DFT results

SnGe2SiO8 (Pmmm, #47) by rigid-ion Morse (force field) → unit cell volume 117.4 Å³, number of formula units Z 1
Sn3Ge6Se2S4Te3 (Cm) by GGA-PBE → unit cell volume (36 atoms) 928.4 Å³